DFT results

Calculations on ThCoBN (space group P4/nmm) with DFT (r2SCAN) yield an unscreened Drude plasma frequency ħω_p of 4.71 eV, a minimum unscreened ħω_p over polarizations of 4.20 eV, a lowest plasmon energy of 17.76 eV, a fraction of incident sunlight absorbed by an opaque specimen of 51 %, a visible light transmittance of a 10 nm film of 36 % and a spectral extent of optical hyperbolicity of 0.00 eV.
Calculations on LaAg₂Si₂ (space group I4/mmm) with DFT (r2SCAN) yield an unscreened Drude plasma frequency ħω_p of 4.33 eV, a minimum unscreened ħω_p over polarizations of 4.25 eV, a lowest plasmon energy of 13.48 eV, a fraction of incident sunlight absorbed by an opaque specimen of 48 %, a visible light transmittance of a 10 nm film of 29 % and a spectral extent of optical hyperbolicity of 0.00 eV.